First-principles data

cubic RuTiLiAs (space group F-43m) by optPBE-vdW => unit-cell volume (16 atoms) 222.3 Å³
Cr2MoRu (space group R-3m) by r2SCAN meta-GGA => cell volume V (hexagonal axes, Z = 3) 156.9 Å³
rhombohedral Ni5O8 (space group R-3m) by r2SCAN+U => unit cell volume (hexagonal axes, 39 atoms) 399.8 Å³, volume per atom 10.25 Å³
hexagonal PtFeSi (space group P63/mmc) by rev-vdW-DF2 => volume of the conventional unit cell (6 atoms) 79.60 Å³
AgCu2Sn4 (space group R-3m) by DFT-LDA => volume of the unit cell (hexagonal axes) 429.5 Å³, number of atoms in the cell 21
trigonal Ti2ZnGeS6 (space group P-3m1) by r2SCAN+rVV10 => cell volume 183.4 Å³, number of atoms in the cell 10, volume per atom 18.34 Å³
tetragonal ordered Cd0.8Zn0.2Te (space group I-4) by r2SCAN+rVV10 => volume of the conventional unit cell (20 atoms) 663.4 Å³
KRbSeBr6 (space group I-4m2) by r2SCAN+rVV10 => cell volume (18 atoms) 564.9 Å³
zinc-blende boron phosphide (space group F-43m) by DFT (PBEsol) => volume of the unit cell 92.38 Å³, number of formula units Z 4
hexagonal Au2Na (space group P6/mmm) by r2SCAN meta-GGA => volume of the conventional unit cell 57.08 Å³, number of atoms in the cell 3
rhombohedral AlGaPAs (space group R3m) by GFN1-xTB (tight binding) => volume of the unit cell (hexagonal axes) 267.0 Å³, number of formula units Z 3, volume per atom 22.25 Å³
orthorhombic PdRhGe (space group Pnma) by r2SCAN meta-GGA => unit cell volume 175.6 Å³, number of formula units Z 4
monoclinic TiK2S2F2 (space group C2/m) by r2SCAN+rVV10 => conventional cell volume (Z = 2) 272.0 Å³
cubic Sr3NF3 (space group Pm-3m) by DFT-LDA => unit cell volume (Z = 1) 127.9 Å³
orthorhombic PdAg2Br5 (space group Cmcm) by r2SCAN+rVV10 => unit cell volume 870.1 Å³, number of formula units Z 4
orthorhombic SnGeSi2O8 (space group Cmmm) by rigid-ion Morse (force field) => unit cell volume 226.9 Å³, number of formula units Z 2
rhombohedral Pt3PdSe8 (space group R-3) by MACE-MPA-0 (machine-learned potential) => unit cell volume (hexagonal axes, Z = 3) 720.7 Å³
tetragonal SbAlP2 (space group P-4m2) by RPBE => unit cell volume 103.9 Å³, number of atoms in the cell 4
trigonal La3TeS2 (space group P-3m1) by r2SCAN+rVV10 => unit-cell volume (6 atoms) 167.3 Å³
monoclinic Al3InN2AsP (space group Pm) by DFT (PBE) => conventional cell volume 137.5 Å³, number of atoms in the cell 8
CaLuMnGe2 (space group Cmcm) by r2SCAN meta-GGA => cell volume 422.8 Å³, number of atoms in the cell 20
ZnFeO2 (space group P4/mmm) by MACE-MPA-0 (machine-learned potential) => unit cell volume 44.98 Å³, number of atoms in the cell 4
Sc3TaC3 (space group I4132) by r2SCAN+rVV10 => unit cell volume (Z = 8) 775.0 Å³
tetragonal Mn2K4SiAs4 (space group I-42m) by r2SCAN+rVV10 => volume of the unit cell 583.4 Å³, number of formula units Z 2